PBE+D3(BJ) gives Al2B2N3P (P3m1, no. 156) a volume of the unit cell (Z = 1) of 90.66 Å³ and a volume per atom of 11.33 Å³.

r2SCAN+rVV10 predicts that La3Sb2Y (P-4m2, no. 115) has a volume of the unit cell (Z = 1) of 193.1 Å³ and a volume per atom of 32.19 Å³.

DFT-PBE gives GaInP2 (P3m1, no. 156) a volume of the unit cell of 94.55 Å³, a number of formula units Z of 1 and a volume per atom of 23.64 Å³.

DFT-HSE06 predicts that Bi2Hf3VZr3 (P-62m, no. 189) has a volume of the unit cell of 200.3 Å³, a number of atoms in the cell of 9 and a volume per atom of 22.25 Å³.

DFT-PBE gives BaCaO6Zr2 (Fm-3m, no. 225) a volume of the unit cell of 586.4 Å³ and a number of formula units Z of 4.

optB88-vdW gives AuCuInGaSe4 (I-4) a volume of the unit cell of 411.9 Å³, a number of atoms in the cell of 16 and a volume per atom of 25.75 Å³.

DFT-PBEsol predicts that C5CuN6OOs (I4mm, no. 107) has a volume of the unit cell (Z = 2) of 588.3 Å³.

DFT-r2SCAN predicts that Cd7HgS8Se8Zn8 (P1, no. 1) has a volume of the unit cell of 766.7 Å³ and a number of atoms in the cell of 32.

DFT-r2SCAN predicts that Ti3MoAu (Cmcm) has a volume of the unit cell (Z = 4) of 322.0 Å³.

EAM (force field) gives AlCu (Pm-3m) a volume of the unit cell (Z = 1) of 27.99 Å³ and a volume per atom of 13.99 Å³.

r2SCAN+rVV10 gives Cl4I2K2Np (C2/m, no. 12) a volume of the unit cell of 618.8 Å³, a number of atoms in the cell of 18 and a volume per atom of 34.38 Å³.

DFT (LDA) predicts that Cs2SrPb2Se4 (C2/m) has a volume of the unit cell of 607.0 Å³ and a number of formula units Z of 2.